Calculated properties

- Ag₂Cu₂TiS₄ in I4̄2m: PET-MAD-S 1.6 (machine-learned potential) cell volume (18 atoms) 358.8 Å³
- LaMg3Ag in Pnma: r2SCAN cell volume 506.0 Å³, number of formula units Z 4
- Na₂SnIrO₆ in P2₁/c: r2SCAN cell volume (Z = 2) 226.4 Å³
- ordered Cs₀.₂₅Rb₀.₇₅Br in Pm3̄m: PBE cell volume (8 atoms) 362.2 Å³
- lithium metathioborate in R3m: r2SCAN cell volume (hexagonal axes) 182.6 Å³, number of formula units Z 3, volume per atom 15.22 Å³
- Ta₂WIr in P4/mmm: r2SCAN cell volume (Z = 1) 65.68 Å³
- Hf₂PtSi₂ in P4/mbm: PET-OMat-S (machine-learned potential) cell volume (10 atoms) 165.5 Å³
- iridium: PBE cell volume (4 atoms) 57.65 Å³
- ordered SnS₁.₅Se₀.₅ in P2₁/m: PBEsol+D3(BJ) cell volume (12 atoms) 263.1 Å³
- lanthanum oxysulfate in C2/c: vdW-DF-cx cell volume 487.1 Å³, number of atoms in the cell 36
- Sr3O2(SO4) in P-1: r2SCAN cell volume 310.2 Å³, number of formula units Z 2
- α-Mg3Bi2 in P-3m1: PBE cell volume (Z = 1) 143.2 Å³
- PbLu₂Se₄ in Pnma: r2SCAN+rVV10 cell volume (28 atoms) 735.6 Å³
- lithium metal in Fm3̄m: PBE cell volume (4 atoms) 80.75 Å³
- InSiTe₃ in P3̄1m: r2SCAN cell volume 328.5 Å³, number of atoms in the cell 10, volume per atom 32.85 Å³
- TiRhAs in F4̄3m: HSE06 cell volume 197.5 Å³, number of formula units Z 4, volume per atom 16.45 Å³
- TaC in F-43m: PBE cell volume (8 atoms) 111.6 Å³
- LuScPCl in R3m: PBEsol cell volume (hexagonal axes) 236.7 Å³, number of formula units Z 3
- Na₂BeSi₅O₁₂ in I4̄: r2SCAN cell volume 518.0 Å³, number of formula units Z 2, volume per atom 12.95 Å³
- ZrNiCuAl in P6₃mc: r2SCAN cell volume (8 atoms) 118.9 Å³, volume per atom 14.87 Å³
- Ca2Fe2N3 in C2/m: r2SCAN cell volume 184.9 Å³, number of atoms in the cell 14
- Ag3TeO4F in P-43m: HSE06 cell volume 146.7 Å³, number of atoms in the cell 9, volume per atom 16.30 Å³
- Ba6Gd2Te3O18 in P-3: r2SCAN cell volume (Z = 1) 454.7 Å³
- VF3 in Pm-3m: PBEsol cell volume 56.31 Å³, number of formula units Z 1
- BN in P42/mcm: HSEsol cell volume (16 atoms) 171.8 Å³
- BTeF in Amm2: PET-MAD-S 1.6+D3(BJ) (machine-learned potential) cell volume 145.1 Å³, number of formula units Z 2
- Sr2MgTeO6 in C2/m: PBEsol cell volume 248.7 Å³, number of formula units Z 2, volume per atom 12.43 Å³
- SiSn in C2/c: GFN1-xTB (tight binding) cell volume 427.7 Å³, number of atoms in the cell 16
- warwickite MgScBO₄: r2SCAN cell volume 269.6 Å³, number of atoms in the cell 28, volume per atom 9.630 Å³
- In₂AlAsSb₂ in I4̄m2: LDA cell volume (Z = 2) 361.4 Å³
- GaAl5NAs5 in P3m1: GFN1-xTB (tight binding) cell volume 243.9 Å³, number of atoms in the cell 12, volume per atom 20.32 Å³
- CdGa₄Sb₄S in R3m: rev-vdW-DF2 cell volume (hexagonal axes) 861.9 Å³, number of atoms in the cell 30, volume per atom 28.73 Å³